Computed values

When cubic Pt3In7 intermetallic (Im-3m) is calculated with DFT-PBEsol, the unit cell volume (Z = 4) is 839.5 Å³. When tetragonal gallium chromium rhenium oxide (GaCrReO6) (P42nm) is calculated with r2SCAN+rVV10, the conventional cell volume is 182.7 Å³ and the number of atoms in the cell is 18. We ran DFT-PBE on Hf2ZrCr2Si3 (Cmcm) and found that its conventional cell volume (32 atoms) is 512.6 Å³ and its volume per atom is 16.02 Å³. When La2Sn2O7 pyrochlore is calculated with DFT-r2SCAN, the unit-cell volume (Z = 8) is 1236 Å³. When tetragonal GaAlTeO6 (P-421m) is calculated with SevenNet-l3i5 (machine-learned potential), the cell volume (18 atoms) is 186.4 Å³ and the volume per atom is 10.36 Å³. We ran revTPSS on tetragonal Ga3BP4 (P-4m2) and found that its cell volume V is 142.9 Å³ and its number of atoms in the cell is 8. We ran MACE-MPA-0 (machine-learned potential) on tetragonal ErZr2Ga4 intermetallic (I4/mmm) and found that its cell volume V (14 atoms) is 278.6 Å³ and its volume per atom is 19.90 Å³. We ran SevenNet-0 (machine-learned potential) on hexagonal cesium niobium vanadium sulfide (Cs2NbVS4) (P-6m2) and found that its cell volume V is 180.2 Å³ and its number of atoms in the cell is 8. We ran DFT (LDA) on Co2GaGe2 (P-3m1) and found that its volume of the conventional unit cell (5 atoms) is 65.04 Å³. When monoclinic CsTa(PO4)2 (C2/m) is calculated with DFT-HSE06, the conventional cell volume is 418.8 Å³, the number of formula units Z is 2 and the volume per atom is 17.45 Å³. When Ti2InC MAX phase is calculated with r2SCAN0, the unit cell volume (8 atoms) is 117.8 Å³. We ran PET-OMat-S (machine-learned potential) on NiPt3Al8 (Pm-3m) and found that its unit cell volume is 203.9 Å³ and its number of formula units Z is 1.